Calculated properties

Q: What does PET-OMat, harmonic, on a structure that the potential relaxed and DFT didn't give for Y4ZrSi (yttrium zirconium silicide) (Pbcm)?
A: The upper-to-lower edge frequency ratio of the lowest phonon band gap (machine-learning potential, 1 if no gap) is 1, the MLIP zero-point energy E_ZPE is 24.5 meV per atom and the harmonic lattice entropy at 298 K from ML force field phonons is 236.4 J/(mol K).

Q: What does a learned potential, harmonic, on a structure that the potential relaxed and DFT didn't give for La2Sc2TeSe5 (Amm2)?
A: The upper-to-lower edge frequency ratio of the lowest phonon band gap (machine-learning potential, 1 if no gap) is 1, the MLIP zero-point energy E_ZPE is 26.2 meV per atom and the harmonic lattice entropy at 298 K from ML force field phonons is 379 J/(mol K).

Task: estimate the PET-MAD, harmonic, on a structure that the potential relaxed and DFT didn't result for Cu5TeS4 (P-3m1).
Answer: upper-to-lower edge frequency ratio of the lowest phonon band gap (machine-learning potential, 1 if no gap) 1.16, MLIP zero-point energy E_ZPE 34.2 meV per atom and harmonic lattice entropy at 298 K from ML force field phonons 333 J/(mol K)

Task: estimate the PET-MAD, harmonic, on a structure that the potential relaxed and DFT didn't result for Bi2ZnZrO6 (bismuth zinc zirconium oxide) (P21/c).
Answer: upper-to-lower edge frequency ratio of the lowest phonon band gap (machine-learning potential, 1 if no gap) 1, MLIP zero-point energy E_ZPE 50.4 meV per atom and harmonic lattice entropy at 298 K from ML force field phonons 259 J/(mol K)

Q: What does a learned potential, harmonic, on a structure that the potential relaxed and DFT didn't give for CoSnNb2O8 (cobalt tin niobium oxide) (C2/m)?
A: The upper-to-lower edge frequency ratio of the lowest phonon band gap (machine-learning potential, 1 if no gap) is 1, the MLIP zero-point energy E_ZPE is 70.5 meV per atom and the harmonic lattice entropy at 298 K from ML force field phonons is 215 J/(mol K).

Q: What does PET-MAD, harmonic, on a structure that the potential relaxed and DFT didn't give for Bi2NiSiS6 (P21/c)?
A: The upper-to-lower edge frequency ratio of the lowest phonon band gap (machine-learning potential, 1 if no gap) is 1.03, the MLIP zero-point energy E_ZPE is 40.6 meV per atom and the harmonic lattice entropy at 298 K from ML force field phonons is 315 J/(mol K).

Task: estimate the PET-MAD, harmonic, on a structure that the potential relaxed and DFT didn't result for SrInN (strontium indium nitride) (Cmcm).
Answer: upper-to-lower edge frequency ratio of the lowest phonon band gap (machine-learning potential, 1 if no gap) 1.35, MLIP zero-point energy E_ZPE 39.9 meV per atom and harmonic lattice entropy at 298 K from ML force field phonons 90.9 J/(mol K)

Q: What does PET-MAD, harmonic, on a structure that the potential relaxed and DFT didn't give for RuAu3P3 (ruthenium gold phosphide) (P-1)?
A: The upper-to-lower edge frequency ratio of the lowest phonon band gap (machine-learning potential, 1 if no gap) is 1, the MLIP zero-point energy E_ZPE is 35.9 meV per atom and the harmonic lattice entropy at 298 K from ML force field phonons is 240.1 J/(mol K).

Task: estimate the PET-MAD, harmonic, on a structure that the potential relaxed and DFT didn't result for GeNbO4 (Cc).
Answer: upper-to-lower edge frequency ratio of the lowest phonon band gap (machine-learning potential, 1 if no gap) 1, MLIP zero-point energy E_ZPE 68.3 meV per atom and harmonic lattice entropy at 298 K from ML force field phonons 114.6 J/(mol K)

Task: estimate the a learned potential, harmonic, on a structure that the potential relaxed and DFT didn't result for Li24FeNb7O32 (R3m) (element: Fe).
Answer: upper-to-lower edge frequency ratio of the lowest phonon band gap (machine-learning potential, 1 if no gap) 1.08, MLIP zero-point energy E_ZPE 72.5 meV per atom, harmonic lattice entropy at 298 K from ML force field phonons 1005 J/(mol K) and average vibrational frequency of Fe from a machine-learning potential 345 cm-1

Task: estimate the a learned potential, harmonic, on a structure that the potential relaxed and DFT didn't result for NaGdFe2Ti4O12 (P42mc).
Answer: upper-to-lower edge frequency ratio of the lowest phonon band gap (machine-learning potential, 1 if no gap) 1, MLIP zero-point energy E_ZPE 65.8 meV per atom and harmonic lattice entropy at 298 K from ML force field phonons 376 J/(mol K)

Q: What does a learned potential, harmonic, on a structure that the potential relaxed and DFT didn't give for RhNb7S16 (rhodium niobium sulfide) (Pmma)?
A: The upper-to-lower edge frequency ratio of the lowest phonon band gap (machine-learning potential, 1 if no gap) is 1.06, the MLIP zero-point energy E_ZPE is 47.6 meV per atom and the harmonic lattice entropy at 298 K from ML force field phonons is 583 J/(mol K).

Task: estimate the PET-MAD, harmonic, on a structure that the potential relaxed and DFT didn't result for AgSiTe2 (P-1).
Answer: upper-to-lower edge frequency ratio of the lowest phonon band gap (machine-learning potential, 1 if no gap) 1.49, MLIP zero-point energy E_ZPE 27.4 meV per atom and harmonic lattice entropy at 298 K from ML force field phonons 169.6 J/(mol K)

Q: What does PET-MAD, harmonic, on a structure that the potential relaxed and DFT didn't give for Y2IrSe5 (yttrium iridium selenide) (Cm)?
A: The upper-to-lower edge frequency ratio of the lowest phonon band gap (machine-learning potential, 1 if no gap) is 1, the MLIP zero-point energy E_ZPE is 27.4 meV per atom and the harmonic lattice entropy at 298 K from ML force field phonons is 292.8 J/(mol K).

Task: estimate the a learned potential, harmonic, on a structure that the potential relaxed and DFT didn't result for BaTa2Si4O14 (Pc).
Answer: upper-to-lower edge frequency ratio of the lowest phonon band gap (machine-learning potential, 1 if no gap) 1.06, MLIP zero-point energy E_ZPE 88.8 meV per atom and harmonic lattice entropy at 298 K from ML force field phonons 363 J/(mol K)

Q: What does a learned potential, harmonic, on a structure that the potential relaxed and DFT didn't give for Sc3S4 (C2/m)?
A: The upper-to-lower edge frequency ratio of the lowest phonon band gap (machine-learning potential, 1 if no gap) is 1.05, the MLIP zero-point energy E_ZPE is 44.5 meV per atom and the harmonic lattice entropy at 298 K from ML force field phonons is 172.2 J/(mol K).

Task: estimate the a learned potential, harmonic, on a structure that the potential relaxed and DFT didn't result for HfZrN (hafnium zirconium nitride) (P3m1).
Answer: upper-to-lower edge frequency ratio of the lowest phonon band gap (machine-learning potential, 1 if no gap) 1.75, MLIP zero-point energy E_ZPE 49.4 meV per atom and harmonic lattice entropy at 298 K from ML force field phonons 76.5 J/(mol K)

Task: estimate the a learned potential, harmonic, on a structure that the potential relaxed and DFT didn't result for MgPd2Sb (Fm-3m).
Answer: upper-to-lower edge frequency ratio of the lowest phonon band gap (machine-learning potential, 1 if no gap) 1.36, MLIP zero-point energy E_ZPE 24.1 meV per atom and harmonic lattice entropy at 298 K from ML force field phonons 164.8 J/(mol K)

Task: estimate the PET-MAD, harmonic, on a structure that the potential relaxed and DFT didn't result for BiSc2O5 (bismuth scandium oxide) (P21/c).
Answer: upper-to-lower edge frequency ratio of the lowest phonon band gap (machine-learning potential, 1 if no gap) 1, MLIP zero-point energy E_ZPE 62.0 meV per atom and harmonic lattice entropy at 298 K from ML force field phonons 160.0 J/(mol K)

Q: What does a learned potential, harmonic, on a structure that the potential relaxed and DFT didn't give for ordered Mg0.5Zn0.5O (P4/nmm)?
A: The upper-to-lower edge frequency ratio of the lowest phonon band gap (machine-learning potential, 1 if no gap) is 1, the MLIP zero-point energy E_ZPE is 64.6 meV per atom and the harmonic lattice entropy at 298 K from ML force field phonons is 34.8 J/(mol K).

When MgS (Fm-3m) is measured, the standard entropy is 50.33 J/(mol K) (298.15 K).
Q: What does a learned potential, harmonic, on a structure that the potential relaxed and DFT didn't give for MgS (F-43m)?
A: The upper-to-lower edge frequency ratio of the lowest phonon band gap (machine-learning potential, 1 if no gap) is 1.08, the MLIP zero-point energy E_ZPE is 47.4 meV per atom and the harmonic lattice entropy at 298 K from ML force field phonons is 49.2 J/(mol K).

Task: estimate the a learned potential, harmonic, on a structure that the potential relaxed and DFT didn't result for intermetallic TiCu5 (F-43m) (element: Ti).
Answer: upper-to-lower edge frequency ratio of the lowest phonon band gap (machine-learning potential, 1 if no gap) 1.09, MLIP zero-point energy E_ZPE 31.6 meV per atom, harmonic lattice entropy at 298 K from ML force field phonons 199.8 J/(mol K), average vibrational frequency of Ti from a machine-learning potential 166 cm-1 and rms displacement of Ti along one axis at 298 K from a machine-learned potential 0.085 angstrom

Task: estimate the a learned potential, harmonic, on a structure that the potential relaxed and DFT didn't result for monoclinic V6C5 (C2/m) (element: V).
Answer: upper-to-lower edge frequency ratio of the lowest phonon band gap (machine-learning potential, 1 if no gap) 1.43, MLIP zero-point energy E_ZPE 85.7 meV per atom, harmonic lattice entropy at 298 K from ML force field phonons 141 J/(mol K), average vibrational frequency of V from a machine-learning potential 304 cm-1 and rms displacement of V along one axis at 298 K from a machine-learned potential 0.049 angstrom

Task: estimate the a learned potential, harmonic, on a structure that the potential relaxed and DFT didn't result for La3AlO6 (lanthanum aluminum oxide) (Cmc21).
Answer: upper-to-lower edge frequency ratio of the lowest phonon band gap (machine-learning potential, 1 if no gap) 1.04, MLIP zero-point energy E_ZPE 61.1 meV per atom and harmonic lattice entropy at 298 K from ML force field phonons 213 J/(mol K)